HSE06 predicts that CaC2-type yttrium dicarbide has a conventional cell volume (6 atoms) of 82.91 Å³.
PBEsol gives monoclinic SnBiTe₃ (space group P2₁/m) a conventional cell volume (10 atoms) of 332.8 Å³ and a volume per atom of 33.28 Å³.
PBEsol gives Pt4CoZn3 (space group Fmmm) (remark: doubtful: it relaxed to a cell whose proportions differ from the given one's by over 8%) a conventional cell volume (32 atoms) of 439.4 Å³ and a volume per atom of 13.73 Å³.
PBEsol predicts that trigonal In₃BN₃P (space group P3m1) has a conventional cell volume of 117.4 Å³ and a number of formula units Z of 1.
r2SCAN+rVV10 predicts that orthorhombic Tb₃TiBi₅ (space group Pbcm) has a conventional cell volume (36 atoms) of 1041 Å³.
PBE predicts that cubic LiCo₂ (space group Fd3̄m) has a conventional cell volume (Z = 8) of 302.6 Å³ and a volume per atom of 12.61 Å³.
PBEsol predicts that AgAu2In (space group P4/mmm) has a conventional cell volume (Z = 1) of 71.55 Å³.
r²SCAN gives omega-molybdenum a conventional cell volume (3 atoms) of 47.95 Å³.